At the DFT (PBEsol) level, MoPd4 (R-3m) shows a unit cell volume (hexagonal axes, 15 atoms) of 219.6 Å³. At the DFT (r2SCAN) level, (NF4)(HF2) (I-4m2) shows a unit cell volume (16 atoms) of 205.9 Å³ and a volume per atom of 12.87 Å³. At the AM05 level, Ba4Mg3Al (P4/mmm) shows a unit cell volume (8 atoms) of 303.6 Å³ and a volume per atom of 37.95 Å³. At the DFT (r2SCAN) level, Au2GeBi (R-3m) shows a volume of the conventional unit cell (hexagonal axes, 12 atoms) of 265.2 Å³ and a volume per atom of 22.10 Å³. At the DFT (r2SCAN) level, Co2B (I4/mcm) shows a cell volume V (Z = 4) of 103.1 Å³. At the DFT (PBEsol) level, ordered Ta0.5Nb0.5AsO5 (Pm) shows a cell volume V of 160.5 Å³, a number of atoms in the cell of 14 and a volume per atom of 11.46 Å³. According to DFT (r2SCAN), Pt5Ga2Al (Pbam) has a unit cell volume of 236.2 Å³ and a number of formula units Z of 2. According to PET-OMAD-S+D3(BJ) (machine-learned potential), Al4AsP3 (P-43m) has a unit cell volume of 164.0 Å³ and a number of formula units Z of 1. According to r²SCAN+rVV10, HgSnCl6 (R-3) has a unit-cell volume (hexagonal axes) of 593.5 Å³ and a number of formula units Z of 3. At the DFT (PBEsol) level, InGa4Al2Sb7 (R3m) shows a unit cell volume (hexagonal axes) of 1245 Å³ and a number of atoms in the cell of 42. At the r²SCAN+rVV10 level, TiVO4(NO3) (Pmmn) shows a cell volume of 279.0 Å³ and a number of formula units Z of 2. At the DFT (r2SCAN) level, pekovite (SrSi2B2O8) shows a cell volume V (52 atoms) of 578.2 Å³.